crystalline Pd3Zr on amorphous HfO2 by r2SCAN meta-GGA (remark: a learned potential made the glass; this method failed its lab check) → EWF 4.170 eV
crystalline HfV on amorphous ZrO2 with 2 O/nm² between them by r2SCAN meta-GGA (remark: a learned potential made the glass; this method failed its lab check) → EWF 3.469 eV
crystalline Ti3MoN4 on amorphous ZrO2, with 2 interfacial O atoms per nm² by r2SCAN meta-GGA (remark: a learned potential made the glass; this method failed its lab check) → EWF 4.077 eV
crystalline Ta3Ni on amorphous HfO2, with 7 interfacial O atoms per nm² by r2SCAN meta-GGA (remark: a learned potential made the glass; this method failed its lab check) → EWF 4.007 eV